YFeB2 [Pnma, orthorhombic]
functional: r²SCAN
bulk modulus: 134 GPa

KScHBP2O9 [P-1, triclinic]
functional: r²SCAN
bulk modulus: 58 GPa